MACE-MPA-0 (machine-learned potential) predicts that Co<sub>3</sub>FeNi<sub>2</sub> (space group P3m1, #156) has an atomic volume of 11 Å³/atom.
r²SCAN predicts that V<sub>2</sub>Ag<sub>3</sub>Sb<sub>4</sub> (space group P6<sub>3</sub>/mmc, #194) has a Sb 5p orbital occupancy per atom of 3.6 and a centroid of the occupied Sb 5p PDOS (E<sub>F</sub> = 0) of -3.16 eV.
r2SCAN+rVV10 gives ordered Ta<sub>0.75</sub>Nb<sub>0.25</sub>Te<sub>2</sub> (space group R-3m, #166) a net magnetic moment μ of 0.0 μB/atom.
SevenNet-0 (machine-learned potential) gives TiAuSi2 (space group P4/mmm) (remark: doubtful: it relaxed to a cell whose proportions differ from the given one's by over 8%) a lowest zone-centre optic mode frequency (negative when imaginary) of 79.41 1/cm.
r2SCAN+SOC predicts that La2Y2GePTe2 (space group Cmmm) (3 + 3 superlattice) (remark: doubtful: it includes the strain energy of another functional's geometry) has a heat of formation of -1.5 eV per atom.
r2SCAN+rVV10 shifted to the HSE06 gap gives ZrN<sub>2</sub>I<sub>4</sub> (space group P-1, #2) a zero-frequency electronic refractive index of 2.30, an optical dielectric constant of 5.30, a RI at 589 nm of 2.55, a birefringence Δn at long wavelengths of 0.286, an optical birefringence at 589 nm of 0.601 and a direct absorption onset at α = 1 μm⁻¹ of 1.15 eV.
PBE0 gives In<sub>5</sub>GaN<sub>6</sub> (space group C222, #21) a computed band gap of 1.3 eV.
r2SCAN+rVV10 gives Ba<sub>3</sub>AsI<sub>2</sub> (space group C2/m, #12) an atomic volume of 41 Å³/atom.